DFT results

Q: What does r²SCAN + SOC give for negative charge carriers (e⁻) in rhombohedral HgGa4Sb4Te [R3m, rhombohedral] (remark: The undoped crystal's own electrons and holes change the coefficient by 10 μV/K or more up to 10¹⁸ per cm³ at 600 K and up to 10¹⁹ at 900 K, and the second set's often at heavier doping and lower temperature too. Those values hang on the gap, and on giving electrons and holes the same relaxation time. r2SCAN can close a real gap. HSE06 gives these bands a gap of 0.34 eV)?
A: The Seebeck coefficient α for a doping density of 1e+19/cm³ at 300 K is -94 μV/K and the Seebeck coefficient α for a doping density of 1e+20/cm³ at 300 K is -71 μV/K.

Q: What does HSE06 + SOC give for negative charge carriers (e⁻) in tetragonal barium tantalum oxynitride [P4/mmm, tetragonal]?
A: The Seebeck coefficient α for a doping density of 1e+18/cm³ at 300 K is -413 μV/K, the Seebeck coefficient α for a doping density of 1e+19/cm³ at 300 K is -234 μV/K, the Seebeck coefficient α for a doping density of 1e+20/cm³ at 300 K is -108 μV/K and the Seebeck coefficient α for a doping density of 1e+21/cm³ at 300 K is -41 μV/K.

Task: estimate the HSE06 + SOC result for negative charge carriers (e⁻) in monoclinic BaSb2B4O12 [C2/c, monoclinic].
Answer: Seebeck coefficient α for a doping density of 1e+18/cm³ at 300 K -442 μV/K, Seebeck coefficient α for a doping density of 1e+19/cm³ at 300 K -248 μV/K, Seebeck coefficient α for a doping density of 1e+20/cm³ at 300 K -91 μV/K and Seebeck coefficient α for a doping density of 1e+21/cm³ at 300 K -12 μV/K

Task: estimate the r²SCAN + SOC result for p-type conduction in orthorhombic Ba2MgS3 [Pnma, orthorhombic].
Answer: Seebeck coefficient α for a doping density of 1e+18/cm³ at 300 K 544 μV/K, Seebeck coefficient α for a doping density of 1e+19/cm³ at 300 K 348 μV/K, Seebeck coefficient α for a doping density of 1e+20/cm³ at 300 K 174 μV/K and Seebeck coefficient α for a doping density of 1e+21/cm³ at 300 K 57 μV/K

Q: What does r²SCAN + SOC give for negative charge carriers (e⁻) in orthorhombic ordered GeTe0.25Se0.75 [Pmn21, orthorhombic] (remark: The undoped crystal's own electrons and holes change the coefficient by 10 μV/K or more up to 10¹⁸ per cm³ at 600 K and up to 10¹⁹ at 900 K, and the second set's often at heavier doping and lower temperature too. Those values, of which some even have their sign reversed, hang on the gap, and on giving electrons and holes the same relaxation time. r2SCAN usually makes a gap too narrow. HSE06 gives these bands a gap of 0.81 eV)?
A: The Seebeck coefficient α for a doping density of 1e+18/cm³ at 300 K is -468 μV/K, the Seebeck coefficient α for a doping density of 1e+19/cm³ at 300 K is -278 μV/K, the Seebeck coefficient α for a doping density of 1e+20/cm³ at 300 K is -127 μV/K and the Seebeck coefficient α for a doping density of 1e+21/cm³ at 300 K is -54 μV/K.

Task: estimate the r²SCAN + SOC result for negative charge carriers (e⁻) in tetragonal Ba3SnO5 [I4/mcm, tetragonal].
Answer: Seebeck coefficient α for a doping density of 1e+18/cm³ at 300 K -397 μV/K, Seebeck coefficient α for a doping density of 1e+19/cm³ at 300 K -207 μV/K and Seebeck coefficient α for a doping density of 1e+20/cm³ at 300 K -66 μV/K

Q: What does r²SCAN + SOC give for electrons in Ag2Ga2TeS3 [C2]?
A: The Seebeck coefficient α for a doping density of 1e+18/cm³ at 300 K is -260 μV/K, the Seebeck coefficient α for a doping density of 1e+19/cm³ at 300 K is -98 μV/K and the Seebeck coefficient α for a doping density of 1e+20/cm³ at 300 K is -27 μV/K.

Task: estimate the HSE06 + SOC result for p-type conduction in rhombohedral Y6UO12 [R-3, rhombohedral] (remark: The holes are so heavy that they may hop rather than move in bands, which the calculation assumes).
Answer: Seebeck coefficient α for a doping density of 1e+18/cm³ at 300 K 788 μV/K, Seebeck coefficient α for a doping density of 1e+19/cm³ at 300 K 590 μV/K, Seebeck coefficient α for a doping density of 1e+20/cm³ at 300 K 391 μV/K and Seebeck coefficient α for a doping density of 1e+21/cm³ at 300 K 192 μV/K

Task: estimate the HSE06 + SOC result for electrons in Ag2AuAsS4 [I-4].
Answer: Seebeck coefficient α for a doping density of 1e+18/cm³ at 300 K -245 μV/K, Seebeck coefficient α for a doping density of 1e+19/cm³ at 300 K -90 μV/K and Seebeck coefficient α for a doping density of 1e+20/cm³ at 300 K -28 μV/K

Q: What does r²SCAN + SOC give for negative charge carriers (e⁻) in tetragonal Cu2CdSiSe4 [I-42m, tetragonal] (remark: The undoped crystal's own electrons and holes change the coefficient by 10 μV/K or more up to 10¹⁸ per cm³ at 900 K, and the second set's often at heavier doping and lower temperature too. Those values hang on the gap, and on giving electrons and holes the same relaxation time. r2SCAN usually makes a gap too narrow. HSE06 gives these bands a gap of 1.45 eV)?
A: The Seebeck coefficient α for a doping density of 1e+18/cm³ at 300 K is -219 μV/K, the Seebeck coefficient α for a doping density of 1e+19/cm³ at 300 K is -77 μV/K and the Seebeck coefficient α for a doping density of 1e+20/cm³ at 300 K is -24 μV/K.

Q: What does r²SCAN + SOC give for p-type conduction in tetragonal YBi2O4Cl [P4/mmm, tetragonal]?
A: The Seebeck coefficient α for a doping density of 1e+18/cm³ at 300 K is 577 μV/K, the Seebeck coefficient α for a doping density of 1e+19/cm³ at 300 K is 380 μV/K, the Seebeck coefficient α for a doping density of 1e+20/cm³ at 300 K is 193 μV/K and the Seebeck coefficient α for a doping density of 1e+21/cm³ at 300 K is 73 μV/K.

Task: estimate the HSE06 + SOC result for negative charge carriers (e⁻) in tetragonal YCuOSe [P4/nmm, tetragonal].
Answer: Seebeck coefficient α for a doping density of 1e+18/cm³ at 300 K -330 μV/K, Seebeck coefficient α for a doping density of 1e+19/cm³ at 300 K -150 μV/K and Seebeck coefficient α for a doping density of 1e+20/cm³ at 300 K -43 μV/K

Task: estimate the HSE06 + SOC result for electrons in scheelite-type CaMoO4 [I41/a].
Answer: Seebeck coefficient α for a doping density of 1e+18/cm³ at 300 K -623 μV/K, Seebeck coefficient α for a doping density of 1e+19/cm³ at 300 K -425 μV/K, Seebeck coefficient α for a doping density of 1e+20/cm³ at 300 K -233 μV/K and Seebeck coefficient α for a doping density of 1e+21/cm³ at 300 K -79 μV/K

Task: estimate the HSE06 + SOC result for negative charge carriers (e⁻) in cubic Pt3Bi2Se2 [I213, cubic].
Answer: Seebeck coefficient α for a doping density of 1e+18/cm³ at 300 K -7 μV/K, Seebeck coefficient α for a doping density of 1e+19/cm³ at 300 K -7 μV/K, Seebeck coefficient α for a doping density of 1e+20/cm³ at 300 K -6 μV/K and Seebeck coefficient α for a doping density of 1e+21/cm³ at 300 K -3 μV/K

Q: What does r²SCAN + SOC give for negative charge carriers (e⁻) in monoclinic Al2Ge2O7 [P21/c, monoclinic]?
A: The Seebeck coefficient α for a doping density of 1e+18/cm³ at 300 K is -374 μV/K, the Seebeck coefficient α for a doping density of 1e+19/cm³ at 300 K is -187 μV/K and the Seebeck coefficient α for a doping density of 1e+20/cm³ at 300 K is -55 μV/K.

Q: What does r²SCAN + SOC give for negative charge carriers (e⁻) in beta-silver orthovanadate (remark: The undoped crystal's own electrons and holes change the coefficient by 10 μV/K or more up to 10¹⁸ per cm³ at 900 K, and the second set's often at heavier doping and lower temperature too. Those values hang on the gap, and on giving electrons and holes the same relaxation time. r2SCAN usually makes a gap too narrow. HSE06 gives these bands a gap of 1.98 eV)?
A: The Seebeck coefficient α for a doping density of 1e+18/cm³ at 300 K is -443 μV/K, the Seebeck coefficient α for a doping density of 1e+19/cm³ at 300 K is -250 μV/K and the Seebeck coefficient α for a doping density of 1e+20/cm³ at 300 K is -90 μV/K.

Q: What does r²SCAN + SOC give for negative charge carriers (e⁻) in triclinic Ca5Mo2N7 [P-1, triclinic]?
A: The Seebeck coefficient α for a doping density of 1e+18/cm³ at 300 K is -624 μV/K, the Seebeck coefficient α for a doping density of 1e+19/cm³ at 300 K is -426 μV/K, the Seebeck coefficient α for a doping density of 1e+20/cm³ at 300 K is -234 μV/K and the Seebeck coefficient α for a doping density of 1e+21/cm³ at 300 K is -67 μV/K.

Task: estimate the HSE06 + SOC result for p-type conduction in rhombohedral ordered Sr0.5Ca0.5F2 [R-3m, rhombohedral].
Answer: Seebeck coefficient α for a doping density of 1e+18/cm³ at 300 K 760 μV/K, Seebeck coefficient α for a doping density of 1e+19/cm³ at 300 K 562 μV/K, Seebeck coefficient α for a doping density of 1e+20/cm³ at 300 K 364 μV/K and Seebeck coefficient α for a doping density of 1e+21/cm³ at 300 K 175 μV/K

Task: estimate the r²SCAN + SOC result for negative charge carriers (e⁻) in monoclinic lanthanum oxyorthosilicate (remark: The electrons are so heavy that they may hop rather than move in bands, which the calculation assumes).
Answer: Seebeck coefficient α for a doping density of 1e+18/cm³ at 300 K -788 μV/K, Seebeck coefficient α for a doping density of 1e+19/cm³ at 300 K -590 μV/K, Seebeck coefficient α for a doping density of 1e+20/cm³ at 300 K -392 μV/K and Seebeck coefficient α for a doping density of 1e+21/cm³ at 300 K -195 μV/K

Task: estimate the HSE06 + SOC result for negative charge carriers (e⁻) in tetragonal Li4SrN2 [I41/amd, tetragonal].
Answer: Seebeck coefficient α for a doping density of 1e+18/cm³ at 300 K -340 μV/K, Seebeck coefficient α for a doping density of 1e+19/cm³ at 300 K -157 μV/K and Seebeck coefficient α for a doping density of 1e+20/cm³ at 300 K -44 μV/K

Q: What does r²SCAN + SOC give for holes in KClO4 [Pnma] (remark: The holes are so heavy that they may hop rather than move in bands, which the calculation assumes)?
A: The Seebeck coefficient α for a doping density of 1e+18/cm³ at 300 K is 801 μV/K, the Seebeck coefficient α for a doping density of 1e+19/cm³ at 300 K is 603 μV/K, the Seebeck coefficient α for a doping density of 1e+20/cm³ at 300 K is 405 μV/K and the Seebeck coefficient α for a doping density of 1e+21/cm³ at 300 K is 213 μV/K.

Task: estimate the r²SCAN + SOC result for negative charge carriers (e⁻) in orthorhombic ordered CdTe0.75Se0.25 [Pmm2, orthorhombic].
Answer: Seebeck coefficient α for a doping density of 1e+18/cm³ at 300 K -194 μV/K and Seebeck coefficient α for a doping density of 1e+19/cm³ at 300 K -63 μV/K

Q: What does r²SCAN + SOC give for p-type conduction in tetragonal BaPdTe [I41md, tetragonal] (remark: The undoped crystal's own electrons and holes change the coefficient by 10 μV/K or more up to 10¹⁸ per cm³ at 600 K and up to 10¹⁹ at 900 K, and the second set's often at heavier doping and lower temperature too. Those values hang on the gap, and on giving electrons and holes the same relaxation time. r2SCAN usually makes a gap too narrow. HSE06 gives these bands a gap of 1.08 eV)?
A: The Seebeck coefficient α for a doping density of 1e+18/cm³ at 300 K is 552 μV/K, the Seebeck coefficient α for a doping density of 1e+19/cm³ at 300 K is 355 μV/K, the Seebeck coefficient α for a doping density of 1e+20/cm³ at 300 K is 170 μV/K and the Seebeck coefficient α for a doping density of 1e+21/cm³ at 300 K is 55 μV/K.

Q: What does HSE06 + SOC give for p-type conduction in Sr-hardystonite (strontium zinc silicate)?
A: The Seebeck coefficient α for a doping density of 1e+18/cm³ at 300 K is 613 μV/K, the Seebeck coefficient α for a doping density of 1e+19/cm³ at 300 K is 416 μV/K and the Seebeck coefficient α for a doping density of 1e+20/cm³ at 300 K is 223 μV/K.